Simulation summary

According to DFT (r2SCAN), NbNiB (Cmcm, orthorhombic) has a bulk modulus of 255 GPa.
At the r2SCAN shifted to the HSE06 gap level, CmSbO4 (P21/c, monoclinic) shows a refractive index at long wavelengths of 2.02, an electronic permittivity of 4.07, a refractive index at 589 nm of 2.06, a birefringence at long wavelengths of 0.046, a birefringence at 589 nm of 0.048 and a Abbe number of 33.
At the PET-OMAD-S+D3(BJ) (machine-learned potential) level, Na2Bi2O2SSe (P4mm) (-0.75% uniaxial strain along [001]) shows an energy relative to the unstrained cell of 0.254 meV/atom and a uniaxial stress, positive in tension of -0.591 GPa.
According to LAK, HfNb3O6 (R-3, rhombohedral) has a volume of 15 Å³/atom.
According to DFT (PBEsol), CaLa2ZrO6 (R3, rhombohedral) has a static permittivity of 21.
According to DFT (LDA), CoPt2Ni3 (010) (Cm, monoclinic) (7.9 Å thick layer) has a work function of 4.9 eV.
At the r2SCAN+rVV10 shifted to the HSE06 gap level, Rb3SmHo2Te6 (C2/m, monoclinic) (remark: 4f levels left out) shows a calculated onset above band gap of 0.92 eV, an onset of direct absorption at 10 per μm of 2.94 eV, a direct absorption at 589 nm of 0.00 per μm and an efficiency of an ideal solar cell 0.5 μm thick by direct absorption of 4.1 %.
According to DFT (r2SCAN), NiPdAuIn (Pmmm) has a shear modulus of 59.9 GPa, a Young's modulus of 160 GPa, a Poisson ratio of 0.33, a density of 12.7 g/cm³, a hydrostatic bulk modulus of 159 GPa and a universal anisotropy index of 0.58.
At the r2SCAN+U level, Cr(PO4)F (P-1, triclinic) shows a field gradient Vzz (P) of -1.02 ×10²¹ V/m², a field gradient's asymmetry (P) of 0.82, a field gradient Vzz (F) of 14.3 ×10²¹ V/m² and a field gradient's asymmetry (F) of 0.38.
At the DFT (r2SCAN) level, LaIrC2 (Cc) shows a shear modulus of 64.5 GPa, a Young's modulus of 172 GPa, a Poisson ratio of 0.33, a density of 9.68 g/cm³, a hydrostatic bulk modulus of 166 GPa and a universal anisotropy index of 0.77.
At the r2SCAN+rVV10 level, C10H16N2S2 (C2/c, monoclinic) shows an electron mass (along c) of 2.1 m_e, an electron mass (along b) of 5.5 m_e and an electron mass (normal to the bc plane) of 11 m_e.
At the hybrid DFT (HSE06) level, La3CuCo2O9 (P-3c1, trigonal) shows a calculated band gap of 1.2 eV.
According to r2SCAN+rVV10, C16H30N4O2S2 (P-1, triclinic) has an energy above hull of 122 meV/atom, a cohesive energy of 4.37 eV/atom and a density of 1.36 g/cm³.
According to PET-OMat-S (machine-learned potential), Pt3Cu5 (I-4m2, tetragonal) (remark: without LO-TO splitting) has a top optical phonon of 223 cm-1.
At the DFT (r2SCAN) level, CaAgO2 (C2/m, monoclinic) shows a bulk over shear modulus of 2.23, a longitudinal sound speed of 5.51 km/s, a transverse sound speed of 2.92 km/s, a mean sound speed of 3.26 km/s, a Debye temperature of 410 K and a minimum lattice thermal conductivity of 1.1 W/(m K).
According to r2SCAN+rVV10, Fm-3m VN(100) on P63/mmc InGaO3(11-20) (remark: this method failed a lab check: work of separation) has a work of separation of 1.63 J/m².
At the PBEsol+D3(BJ) level, Cs2Sr2BiAs (P4mm, tetragonal) shows an energy of formation of -0.8 eV/atom.
At the DFT (r2SCAN) level, the (110) surface of Ni4Ir (I4/m) shows a work function of 4.4 eV.
At the DFT (r2SCAN) level, La2Mg4IrPt (Amm2, orthorhombic) shows a shear modulus of 28.2 GPa, a Young's modulus of 73.9 GPa, a Poisson ratio of 0.31, a density of 6.82 g/cm³, a hydrostatic bulk modulus of 63.6 GPa and a universal anisotropy index of 1.1.
At the DFT (r2SCAN) level, Sc4AuC2P (P-6m2, hexagonal) shows a band centre from the Fermi level (filled shells, P 3p) of -2.45 eV.
At the DFT (r2SCAN) level, Hf3Nb3Al2 (Pmmm, orthorhombic) shows a field gradient Vzz (Al) of -0.50 ×10²¹ V/m², a field gradient's asymmetry (Al) of 0.12, a quadrupole coupling size (Al) of 1.76 MHz and a highest NQR line (Al) of 0.526 MHz.
According to hybrid DFT (HSE06), a missing Al atom in AgCd2AlO4 (I-42m, tetragonal) has a transition level above valence band (+2/+1) of 0.48 eV, a transition level below conduction band (+2/+1) of 0.88 eV, a transition level above valence band (+1/0) of 0.78 eV and a transition level below conduction band (+1/0) of 0.58 eV.
According to DFT (r2SCAN), Ta2WSi (001) (P42/nbc, tetragonal) has a surface energy of 2.9 J/m2.
At the DFT (r2SCAN) level, La2O2(O2) (C2/m, monoclinic) shows an electron Frohlich coupling of 3.51 and an electron polaron binding of 221 meV.